DFT results

compound  symmetry  system  theory  remark  result
Ca4GeN4  P21/c  C on N's site, site 4e at 0.4 0.52 0.61, in the growth that favours it most  r2SCAN with HSE06 band edges  further charges may be stable  E_form (EF at midgap) 2.47 eV
Sc₃Pt₂Zn  P-3m1  -  DFT (r2SCAN)  -  DOS(EF) (with SOC) 0.51 per eV per atom; E_coh with spin-orbit coupling 4.99 eV/atom
C5H18N2O21Se6V3  P1  -  r2SCAN+U+rVV10  -  average atomic basin volume of nitrogen from Bader analysis 10.5 Å3; average atomic basin volume of hydrogen from Bader analysis 4.1 Å3; average atomic basin volume of vanadium from Bader analysis 7.6 Å3; average atomic basin volume of carbon from Bader analysis 8.3 Å3; average atomic basin volume of oxygen from Bader analysis 15.3 Å3; average atomic basin volume of selenium from Bader analysis 15.4 Å3
C₁₆H₁₃NO₃S₂  P2₁  -  r2SCAN+rVV10  -  average atomic basin volume of carbon from Bader analysis 10.5 Å3; average atomic basin volume of hydrogen from Bader analysis 6.1 Å3; average atomic basin volume of oxygen from Bader analysis 18.2 Å3; average atomic basin volume of nitrogen from Bader analysis 14.1 Å3; average atomic basin volume of sulfur from Bader analysis 14.8 Å3